Crystal  Symmetry  Functional  Result
PtPd2Sb  No. 123  r²SCAN  mean Bader basin volume (Pd) 15.4 Å³; mean Bader basin volume (Pt) 18.2 Å³; mean Bader basin volume (Sb) 16.6 Å³
ScLaRb2Se4  No. 10  r2SCAN+rVV10  mean Bader basin volume (Rb) 28.5 Å³; mean Bader basin volume (La) 21.8 Å³; mean Bader basin volume (Sc) 11.5 Å³; mean Bader basin volume (Se) 38.4 Å³
ZrLa2N2S2  No. 139  r²SCAN  mean Bader basin volume (La) 20.0 Å³; mean Bader basin volume (Zr) 10.5 Å³; mean Bader basin volume (N) 14.1 Å³; mean Bader basin volume (S) 27.9 Å³
AgY6S5  No. 12  r²SCAN  mean Bader basin volume (Ag) 32.9 Å³; mean Bader basin volume (Y) 15.5 Å³; mean Bader basin volume (S) 27.4 Å³
CaPtZnGa2  Imm2  r²SCAN  mean Bader basin volume (Ca) 14.0 Å³; mean Bader basin volume (Pt) 27.3 Å³; mean Bader basin volume (Zn) 15.9 Å³; mean Bader basin volume (Ga) 19.0 Å³
Li2AgCuBr4  Pmn21  r2SCAN+rVV10  mean Bader basin volume (Li) 3.8 Å³; mean Bader basin volume (Ag) 24.3 Å³; mean Bader basin volume (Cu) 15.9 Å³; mean Bader basin volume (Br) 38.0 Å³
KCaHfSbO6  F-43m  r²SCAN  mean Bader basin volume (K) 15.6 Å³; mean Bader basin volume (Ca) 13.4 Å³; mean Bader basin volume (Hf) 9.6 Å³; mean Bader basin volume (Sb) 8.4 Å³; mean Bader basin volume (O) 13.8 Å³
Ir3Li  No. 44  r²SCAN  mean Bader basin volume (Li) 2.9 Å³; mean Bader basin volume (Ir) 17.2 Å³
RaNaBO3  No. 12  r²SCAN  mean Bader basin volume (Na) 8.3 Å³; mean Bader basin volume (Ra) 26.4 Å³; mean Bader basin volume (B) 1.6 Å³; mean Bader basin volume (O) 16.4 Å³
KBr2F  No. 123  r2SCAN+rVV10  mean Bader basin volume (K) 20.8 Å³; mean Bader basin volume (Br) 34.3 Å³; mean Bader basin volume (F) 15.2 Å³
RhNi6Fe  No. 187  r²SCAN  mean Bader basin volume (Fe) 10.4 Å³; mean Bader basin volume (Ni) 10.8 Å³; mean Bader basin volume (Rh) 14.2 Å³
Yb3B5O12  Pmna  r²SCAN  mean Bader basin volume (Yb) 11.7 Å³; mean Bader basin volume (B) 1.2 Å³; mean Bader basin volume (O) 11.8 Å³
AuY2O4  No. 139  r²SCAN  mean Bader basin volume (Y) 12.8 Å³; mean Bader basin volume (Au) 18.3 Å³; mean Bader basin volume (O) 12.7 Å³
AuTi4SbN2  No. 187  r²SCAN  mean Bader basin volume (Ti) 9.6 Å³; mean Bader basin volume (Au) 24.4 Å³; mean Bader basin volume (Sb) 24.6 Å³; mean Bader basin volume (N) 12.0 Å³
C8H20Cl3NPd  No. 71  r2SCAN+rVV10  mean Bader basin volume (N) 7.3 Å³; mean Bader basin volume (H) 6.3 Å³; mean Bader basin volume (Pd) 20.7 Å³; mean Bader basin volume (C) 8.9 Å³; mean Bader basin volume (Cl) 30.4 Å³
Cs6AtBr5  No. 12  r2SCAN+rVV10  mean Bader basin volume (Cs) 41.4 Å³; mean Bader basin volume (At) 66.5 Å³; mean Bader basin volume (Br) 49.4 Å³